Computed values

compound	space group	theory	luminous transmittance of a 10 nm thick film [%]	hyperbolic window width [eV]	avg. Im ε_inter for λ from 800 to 2500 nm
CsPt2B2	C2/m	r2SCAN	80	1.00	0.09
ErCu2Ge2	I4/mmm	r2SCAN	31	0.00	28